First-principles data

We ran HSE06 on MgAgAlTe3 in Cm and found that its cell volume V is 382.5 Å³ and its number of atoms in the cell is 12. We ran vdW-DF on the silver niobium sulfide Ag3NbS4 in No. 215 and found that its cell volume V is 232.5 Å³ and its number of atoms in the cell is 8. When NiCu3 intermetallic in No. 139 is calculated with PET-OMat-S (machine-learned potential), the cell volume V (Z = 4) is 183.6 Å³ and the volume per atom is 11.47 Å³. When NaLiGe2Cl6 in No. 146 is calculated with PBEsol (remark: doubtful), the cell volume V (hexagonal axes) is 758.1 Å³ and the number of formula units Z is 3.